DFT results

Formula; Symmetry; Theory; Remark; Result
RuAl2; Fddd; r2SCAN + SOC; The undoped crystal's own electrons and holes change the coefficient by 10 μV/K or more up to 10¹⁸ per cm³ at 300 K, up to 10¹⁹ at 600 K and up to 10¹⁹ at 900 K, and the second set's often at heavier doping and lower temperature too. Those values hang on the gap, and on giving electrons and holes the same relaxation time. HSE06 gives these bands a gap of 0.58 eV; "intrinsic carrier concentration at 300 K 7.2e+17 cm⁻³; intrinsic carrier concentration at 600 K 9.1e+18 cm⁻³; intrinsic carrier concentration at 900 K 2.9e+19 cm⁻³"
CaAg2PdF6; C2/m; r2SCAN + SOC; "The undoped crystal's own electrons and holes change the coefficient by 10 μV/K or more up to 10¹⁸ per cm³ at 900 K, and the second set's often at heavier doping and lower temperature too. Those values hang on the gap, and on giving electrons and holes the same relaxation time. r2SCAN usually makes a gap too narrow. HSE06 gives these bands a gap of 3.35 eV; The holes are so heavy that they may hop rather than move in bands, which the calculation assumes"; intrinsic carrier concentration at 900 K 1.3e+17 cm⁻³
Cu2InAlSe4; I-42m; HSE06 + SOC; -; "intrinsic carrier concentration at 600 K 2.9e+14 cm⁻³; intrinsic carrier concentration at 900 K 2.5e+16 cm⁻³"
ZrCuSiAs; P4/nmm; r2SCAN + SOC; The undoped crystal's own electrons and holes change the coefficient by 10 μV/K or more up to 10²¹ per cm³ at 300 K, up to 10²¹ at 600 K and up to 10²¹ at 900 K, and the second set's often at heavier doping and lower temperature too. Those values, of which some even have their sign reversed, hang on the overlap, and on giving electrons and holes the same relaxation time. r2SCAN can close a real gap. HSE06 gives these bands no gap; "intrinsic carrier concentration at 300 K 7.2e+20 cm⁻³; intrinsic carrier concentration at 600 K 7.7e+20 cm⁻³; intrinsic carrier concentration at 900 K 8.7e+20 cm⁻³"
RbPt2S3; R-3m; r2SCAN + SOC; The undoped crystal's own electrons and holes change the coefficient by 10 μV/K or more up to 10¹⁸ per cm³ at 900 K, and the second set's often at heavier doping and lower temperature too. Those values hang on the gap, and on giving electrons and holes the same relaxation time. r2SCAN usually makes a gap too narrow. HSE06 gives these bands a gap of 2.07 eV; intrinsic carrier concentration at 900 K 1.3e+17 cm⁻³
scandium(III) telluride; P-31c; r2SCAN + SOC; The undoped crystal's own electrons and holes change the coefficient by 10 μV/K or more up to 10¹⁸ per cm³ at 300 K, up to 10¹⁹ at 600 K and up to 10²⁰ at 900 K, and the second set's often at heavier doping and lower temperature too. Those values hang on the gap, and on giving electrons and holes the same relaxation time. r2SCAN usually makes a gap too narrow. HSE06 gives these bands a gap of 0.54 eV; "intrinsic carrier concentration at 300 K 5.2e+17 cm⁻³; intrinsic carrier concentration at 600 K 1e+19 cm⁻³; intrinsic carrier concentration at 900 K 3.6e+19 cm⁻³"
NiPd3S4; P42/m; HSE06 + SOC; -; "intrinsic carrier concentration at 600 K 3e+15 cm⁻³; intrinsic carrier concentration at 900 K 2.2e+17 cm⁻³"
Ti3B4; Immm; HSE06 + SOC; -; "intrinsic carrier concentration at 300 K 1.2e+22 cm⁻³; intrinsic carrier concentration at 600 K 1.2e+22 cm⁻³; intrinsic carrier concentration at 900 K 1.2e+22 cm⁻³"
MgScRhO4; Imma; r2SCAN + SOC; -; intrinsic carrier concentration at 900 K 3.3e+16 cm⁻³
AgAl5Te8; P-42m; HSE06 + SOC; -; intrinsic carrier concentration at 900 K 7e+15 cm⁻³
delta-yttrium(III) sulfide; -; r2SCAN + SOC; -; intrinsic carrier concentration at 900 K 9.4e+14 cm⁻³